| compound | symmetry | functional | volume [Å³ per atom] |
|---|---|---|---|
| V5Mo | P4/mmm, no. 123 | r2SCAN+SOC | 13.6 |